Simulation summary

Sc2NiRu5B2 (P4/mbm); r2SCAN meta-GGA; interband ε$_{2}$ at 0.5 eV 92; interband ε$_{2}$ at 0.75 eV 54; interband ε$_{2}$ at 1 eV 57; interband ε$_{2}$ at 1.25 eV 48; interband ε$_{2}$ at 1.5 eV 47; interband ε$_{2}$ at 2 eV 19
bilayer iridate Ir$_{2}$Sr$_{3}$O$_{7}$ (I4/mmm); r2SCAN meta-GGA; interband ε$_{2}$ at 0.5 eV 2.4; interband ε$_{2}$ at 0.75 eV 3.4; interband ε$_{2}$ at 1 eV 0.16; interband ε$_{2}$ at 1.25 eV 0.14; interband ε$_{2}$ at 1.5 eV 0.18; interband ε$_{2}$ at 2 eV 0.42